First-principles data

K4Cl3Br (R-3m) by PET-MAD-S 1.6 (machine-learned potential) → cell volume (hexagonal axes) 774.2 Å³, number of formula units Z 3, volume per atom 32.26 Å³
BaCdSb (Cmc21) by DFT (r2SCAN) → cell volume (24 atoms) 823.4 Å³
trigonal TaNbWRu9 intermetallic (P3m1) by DFT-PBEsol → cell volume (Z = 1) 170.0 Å³
tetragonal YPd2Si2 (yttrium palladium silicide) (I4/mmm) by PET-MAD-S 1.6 (machine-learned potential) → cell volume 169.3 Å³, number of formula units Z 2, volume per atom 16.93 Å³
monoclinic C10H2Br2O2S2 (C2/c) by r²SCAN+D3(BJ) → cell volume 2091 Å³, number of atoms in the cell 144
tetragonal Mg6InSn intermetallic (P4/mmm) by DFT-PBEsol → cell volume 176.4 Å³, number of formula units Z 1
A15 Mo3Pt by DFT-PBEsol → cell volume 121.9 Å³, number of formula units Z 2
rhombohedral Ba2SrWO6 (barium strontium tungsten oxide) (R-3) by DFT (r2SCAN) → cell volume (hexagonal axes) 477.6 Å³, number of formula units Z 3
Ni3Sn-type LaAl3 by DFT (r2SCAN) → cell volume (Z = 2) 179.2 Å³
tetragonal BeCdSnSiP4 (I-4) by DFT-PBEsol → cell volume 326.8 Å³, number of formula units Z 2, volume per atom 20.42 Å³
tetragonal Pb2SnTiO6 (lead tin titanium oxide) (P4/mmm) by SevenNet-l3i5 (machine-learned potential) → cell volume 132.9 Å³, number of atoms in the cell 10
orthorhombic VWO5 (vanadium tungsten oxide) (Pnma) by PBE+U → cell volume 469.3 Å³, number of atoms in the cell 28, volume per atom 16.76 Å³
HgAu2In4Te8 (P-42m) by DFT (r2SCAN) → cell volume (Z = 1) 530.1 Å³
orthorhombic Na2AgAlAs2 (sodium silver aluminum arsenide) (Ibam) by hybrid DFT (HSE06) → cell volume 511.2 Å³, number of atoms in the cell 24
orthorhombic V5FeC2 (vanadium iron carbide) (Pmn21) by DFT (r2SCAN) → cell volume (16 atoms) 168.1 Å³
ScCo3Ge2 (C2/m) by DFT (r2SCAN) → cell volume 504.0 Å³, number of atoms in the cell 36, volume per atom 14.00 Å³